DFT results

[DFT-HSE06] AuSn [P-6m2], lattice fixed to that of AuAl: DOS within ~0.2 eV of E_F = 0.362 states/eV per atom
[BLYP] CaNiZn4 [P-6m2]: DOS within ~0.2 eV of E_F = 0.536 states/eV per atom
[DFT-r2SCAN] FeGa2Ni [P4/mmm]: slope of ln(magnetic moment) vs. ln(volume) = 1.43, inverse volume compressibility = 150 GPa
[DFT-r2SCAN] C2GeNb4P [P-6m2] (remark: metallic, and in good metals electrons carry most of the heat): B/G ratio = 1.81, compressional wave velocity = 7.15 km s⁻¹, transverse wave speed c_T = 4.04 km s⁻¹, average sound velocity = 4.49 km s⁻¹, Debye temperature T_D = 555 K, κ_L,min = 1.5 W m⁻¹ K⁻¹
[DFT-r2SCAN] AlMgN3Sr2 [P-1]: crystallographic density D_x = 4.22 g/cm3, E_coh per atom = 4.38 eV atom⁻¹
[HSE06 + SOC] Ba2Si [Pnma]: intrinsic conductivity per unit relaxation time (σ/τ) at T = 300 K = 0.0021 ×10¹⁸ per Ω m s, intrinsic conductivity per unit relaxation time (σ/τ) at T = 600 K = 0.13 ×10¹⁸ per Ω m s, intrinsic conductivity per unit relaxation time (σ/τ) at T = 900 K = 0.66 ×10¹⁸ per Ω m s
[HSE06+D3] In2GaSiS3 [P-3m1]: V/N = 23.2 Å3/atom
[DFT-HSE06] Ca4O9Ta2 [P2_1/c], (10-3) surface, top layer Ca2Ta2O5, then O, from the bulk band edges: surface electron affinity (EA) = 1.63 eV
[DFT-r2SCAN] CeRu2P2 [I4/mmm]: elastic constant C11 = 328 GPa, elastic constant C12 = 130 GPa, elastic constant C13 = 78.3 GPa, elastic constant C33 = 152 GPa, elastic constant C44 = 104 GPa, elastic constant C66 = 156 GPa
[GW (G0W0@r2SCAN)] ZrOS [P213]: calculated smallest direct gap = 4.49 eV, quasi-particle pole strength at the valence band top = 0.78, quasiparticle weight at the conduction band minimum = 0.79, calculated energy gap including spin-orbit interaction = 3.77 eV, calculated smallest direct gap including spin–orbit coupling (SOC) = 4.46 eV
[r2SCAN+rVV10] C5H3ClCuNS [P2_1/c], (10-1) surface, top layer H, then SCl, H and C: displacement of surface hydrogen atoms away from the middle of the slab = 0.15 Å
[DFT-r2SCAN] Co3CrGa2V2 [Pn-3m]: partial DOS of V 3d states at E_F per eV and V atom = 0.49, partial DOS of Cr 3d states at E_F per eV and Cr atom = 0.38, partial DOS of Co 3d states at E_F per eV and Co atom = 0.27, partial DOS of Ga 4s states at E_F per eV and Ga atom = 0.007, partial DOS of Ga 4p states at E_F per eV and Ga atom = 0.092
[derived from HSE06, and from the study of doping limits (r2SCAN, against HSE06's band edges)] Ca2La2NiO7 [C2]: separation of the n-type and p-type Fermi-level pinning energies = 0.74 eV
[SevenNet-l3i5 (machine-learned potential)] zincblende beryllium selenide, ε_biax = +2.4% in the (111) plane: V/N = 18.0 Å3/atom
[r2SCAN+U+rVV10] At2MnO [C2/m]: partial DOS of Mn 3d states at E_F per eV and Mn atom = 0.031, partial DOS of O 2p states at E_F per eV and O atom = 0.029, partial DOS of At 6p states at E_F per eV and At atom = 0.26
[r2SCAN+U] Na2CuRhF8 [C2/m]: volume magnetization μ_0M = 0.15 T
[DFT-r2SCAN] In3Mg4 [P6_3/m]: interband ε_2 at 3 eV = 3.9, interband ε_2 at 5 eV = 0.86
[TM] BiPdS [P2_13], I replacing S, 1/8 substitution: DOS within ~0.4 eV of E_F = 0.358 states/eV per atom
[r2SCAN + SOC] AgBaF6Ga [P312], electrons in the conduction band: S (900 K, doping 1e+18 cm⁻³) = -567 μV K⁻¹, S (900 K, doping 1e+19 cm⁻³) = -370 μV K⁻¹, S (900 K, doping 1e+20 cm⁻³) = -183 μV K⁻¹
[DFT-HSE06] 1T-zirconium disulfide: calculated smallest direct gap = 2.39 eV
[DFT-r2SCAN] Hf2AlGe [P21/m]: Hf 5d electron count per atom (filled states) = 3.2, normalized first moment of the occupied Hf 5d projected density of states about E_F = -2.07 eV, Al 3p electron count per atom (filled states) = 2.3, normalized first moment of the occupied Al 3p projected density of states about E_F = -3.12 eV, Ge 4s electron count per atom (filled states) = 1.2, normalized first moment of the occupied Ge 4s projected density of states about E_F = -9.59 eV
[r2SCAN+U+rVV10] Cl2CrF [Immm]: maximum local magnetic moment = 2.41 Bohr magnetons, volume magnetization μ_0M = 0.00 T, energy advantage of parallel spin alignment over the best alternative arrangement = -21 meV per magnetic atom
[SCAN+rVV10] VWO5 [P1]: net spin moment = 0.14 Bohr magnetons per atom
[r2SCAN+DMFT at 600 K with a fixed double counting, paramagnetic] MnNiSi [Pnma], double counting: fixed, kelvin: 600: PM-state E_gap (DMFT) = 0.0 eV, largest long-time local moment (z component, paramagnetic DMFT) = 2.42 Bohr magnetons, largest equal-time local moment along one axis in DMFT = 2.88 Bohr magnetons